* melt-quenched amorphous As₂₈Ge₈Te₄₀Se₂₄: r2SCAN+rVV10 (remark: a learned potential made the glass) vibrational entropy at 300 K 5.41 k_B per atom, ZPVE 22.8 meV per atom
* melt-quenched amorphous B₄₀Mo₃₇W₁₃N₁₀: r²SCAN (remark: a learned potential made the glass) vibrational entropy at 300 K 2.44 k_B per atom, ZPVE 68.4 meV per atom
* melt-quenched amorphous Hf₀.₆₂Sr₀.₃₈O₁.₁₇₈N₀.₂₉₅: r2SCAN+rVV10 (remark: a learned potential made the glass) vibrational entropy at 300 K 2.80 k_B per atom, ZPVE 60.2 meV per atom
* a-Fe₇₀B₂₅Nb₅: r²SCAN (remark: a learned potential made the glass) vibrational entropy at 300 K 2.85 k_B per atom, ZPVE 51.9 meV per atom
* melt-quenched amorphous 55.2Ta₂O₅–35.2Y₂O₃–9.5HfO₂ (mol%): r2SCAN+rVV10 (remark: a learned potential made the glass) vibrational entropy at 300 K 2.48 k_B per atom, ZPVE 68.4 meV per atom
* amorphous In54Sn40Si6 oxide: r2SCAN+rVV10 (remark: a learned potential made the glass) vibrational entropy at 300 K 2.50 k_B per atom, ZPVE 66.7 meV per atom
* melt-quenched amorphous Al₀.₆₃Sc₀.₂₃Si₀.₁₄O₀.₆₂₈N₀.₆₂₈: r2SCAN+rVV10 (remark: a learned potential made the glass) vibrational entropy at 300 K 1.59 k_B per atom, ZPVE 90.4 meV per atom
* melt-quenched amorphous 55HfO₂–45SiO₂ (mol%): r2SCAN+rVV10 (remark: a learned potential made the glass) vibrational entropy at 300 K 2.13 k_B per atom, ZPVE 84.0 meV per atom